compound  space group  method  remark  result
ScGaO3  P63/mmc  DFT-r2SCAN  -  cell volume V (10 atoms) 109.9 Å³
InZnMgLiO$_4$  I-4m2, tetragonal  DFT-r2SCAN  -  cell volume 160.3 Å³; number of atoms in the cell 16
Ca3Ag  P-6m2  DFT-PBEsol  -  unit cell volume (Z = 1) 137.2 Å³
Bi$_2$CdCa$_2$  Cmc2$_1$, orthorhombic  DFT-HSE06  -  unit cell volume (20 atoms) 630.3 Å³
MnCdTe$_2$  Pmmm, orthorhombic  PET-OMat-S (machine-learned potential)  -  volume of the conventional unit cell 107.5 Å³; number of atoms in the cell 4; volume per atom 26.88 Å³
Pb$_5$InCu$_4$Ti$_6$  Amm2, orthorhombic  r2SCAN+rVV10  -  cell volume (32 atoms) 584.4 Å³
Mn3Al2Si3O12  Ia-3d  RPBE  -  cell volume V 1659 Å³; number of atoms in the cell 160
Al$_2$Sc$_2$YN$_5$  I4mm, tetragonal  vdW-DF-C09  -  cell volume (Z = 2) 222.2 Å³
NiAgHf$_2$  Amm2, orthorhombic  DFT (LDA)  -  volume of the conventional unit cell (8 atoms) 135.6 Å³; volume per atom 16.95 Å³
InNaCl$_4$  I-4, tetragonal  DFT-r2SCAN  doubtful: two programs disagree under PBEsol  cell volume V (Z = 2) 401.8 Å³; volume per atom 33.49 Å³
rhombohedral TiBaO$_3$  -  MACE-MPA-0 (machine-learned potential)  -  conventional cell volume (hexagonal axes) 202.3 Å³; number of atoms in the cell 15
Ga$_5$InAs$_6$  Pmm2, orthorhombic  MACE-MPA-0+D3(BJ) (machine-learned potential)  -  unit cell volume (12 atoms) 285.4 Å³
Sc$_4$P$_2$SbAsO$_{16}$  Immm, orthorhombic  SevenNet-l3i5 (machine-learned potential)  -  cell volume V (Z = 2) 510.7 Å³
AlGaN$_2$  P3m1, trigonal  DFT-r2SCAN  -  volume of the conventional unit cell 43.66 Å³; number of formula units Z 1; volume per atom 10.92 Å³
AlInO$_3$  R3m, rhombohedral  MACE-MPA-0 (machine-learned potential)  -  conventional cell volume (hexagonal axes) 168.4 Å³; number of formula units Z 3
Al$_2$CS  R-3m, rhombohedral  DFT-r2SCAN  -  volume of the conventional unit cell (hexagonal axes, Z = 6) 380.2 Å³
Ti2CoNi9  P4/mmm  DFT-r2SCAN  -  cell volume 134.0 Å³; number of atoms in the cell 12
SnC  P6$_3$mc, hexagonal  DFT-PBEsol  -  cell volume (Z = 6) 191.2 Å³
SnHf$_2$Sb$_3$  P-4m2, tetragonal  DFT-HSE06  -  cell volume 141.7 Å³; number of atoms in the cell 6; volume per atom 23.62 Å³
Al$_3$CuO$_6$  R3, rhombohedral  DFT-r2SCAN  -  unit cell volume (hexagonal axes) 262.2 Å³; number of atoms in the cell 30
Zn3S2Se  P2/m  DFT (LDA)  -  cell volume (Z = 2) 201.9 Å³
SnZrLi$_8$O$_8$  Amm2, orthorhombic  DFT-PBEsol  -  cell volume 379.4 Å³; number of formula units Z 2
PtRh$_4$Sc$_5$  P4/mmm, tetragonal  DFT-r2SCAN  -  volume of the unit cell 167.8 Å³; number of atoms in the cell 10
Al$_5$Pt  P4/mmm, tetragonal  DFT-PBEsol  -  unit cell volume 93.41 Å³; number of formula units Z 1